Calculations on CaGa2Te4 (space group I422) (temperature: 300) with r2SCAN yield a lattice thermal conductivity along c at 300 K by the Boltzmann equation in r2SCAN of 1.94 W/(m K).

Calculations on Be4GeTe5 (space group P3m1) (temperature: 300) with r²SCAN+rVV10 yield a lattice thermal conductivity along c at 300 K by the Boltzmann equation in r2SCAN of 3.27 W/(m K).